{"formula": "Ir₅Fe₂Mn", "sg": "#55", "xc": "r2SCAN", "total DOS at the Fermi energy calculated with SOC [per eV per atom]": 0.70, "cohesive energy per atom with spin-orbit coupling (SOC) [eV per atom]": 5.73}
{"formula": "Cr₂W₆V₃", "sg": "#12", "xc": "r2SCAN", "total DOS at the Fermi energy calculated with SOC [per eV per atom]": 0.45, "cohesive energy per atom with spin-orbit coupling (SOC) [eV per atom]": 6.04}
{"formula": "Pt₄Rh₃V₂", "sg": "#12", "xc": "r2SCAN", "total DOS at the Fermi energy calculated with SOC [per eV per atom]": 1.03, "cohesive energy per atom with spin-orbit coupling (SOC) [eV per atom]": 5.48}
{"formula": "Ca2AuSn", "sg": "P4/mmm", "xc": "r2SCAN", "total DOS at the Fermi energy calculated with SOC [per eV per atom]": 0.39}
{"formula": "Os₂ErSi₂", "sg": "#139", "xc": "r2SCAN", "total DOS at the Fermi energy calculated with SOC [per eV per atom]": 0.53}
{"formula": "ordered AuTe₀.₅Se₀.₅", "sg": "#8", "xc": "r2SCAN+rVV10", "total DOS at the Fermi energy calculated with SOC [per eV per atom]": 0.16}
{"formula": "In₂Pt₉V", "sg": "#123", "xc": "r2SCAN", "total DOS at the Fermi energy calculated with SOC [per eV per atom]": 0.62}
{"formula": "Ir₃Hf₅", "sg": "#193", "xc": "r2SCAN", "total DOS at the Fermi energy calculated with SOC [per eV per atom]": 0.89, "cohesive energy per atom with spin-orbit coupling (SOC) [eV per atom]": 7.03}